{"formula": "Ca4Fe9O17", "sg": "C2, monoclinic", "xc": "HSE06 hybrid DFT", "calculated VBM–CBM gap [eV]": 0.0}